Computed values

| compound | space group | case | method | effective mass of electrons [m0] |
|---|---|---|---|---|
| Dy2SiAt2 | R-3m | - | r2SCAN+rVV10 | 0.31 |
| Cd5TeS4 | I-4m2 | - | r2SCAN+rVV10 | 0.14 |
| Ba3GeSe4 | Pmn21, orthorhombic | - | r2SCAN+rVV10 | 0.47 |
| Cd6S3SeTe2 | P3m1, trigonal | - | r²SCAN | 0.10 |
| actinium oxybromide | P4/nmm, tetragonal | - | r²SCAN | 0.51 |
| Ca2CdI6 | C2/m | - | rVV10 | 0.31 |
| HgInGaS4 | P2, monoclinic | 2 + 2 superlattice | PBEsol | 0.17 |
| LaScCu2O2Te2 | P4mm, tetragonal | - | BLYP+U | 0.89 |